Within r2SCAN+rVV10, Ta2CCl2 (P6_3/mmc, no. 194) is found to have a density of 9.36 g/cm³, an energy above competing phases of 139 meV/atom, a cohesive energy of 6.47 eV/atom and a states at Fermi level of 0.03 per eV per atom. Within GGA-PBE, perovskite Ti3AlC is found to have a density of 4.15 g/cm³, an energy above competing phases of -17 meV/atom, a cohesive energy of 6.03 eV/atom and a states at Fermi level of 0.57 per eV per atom.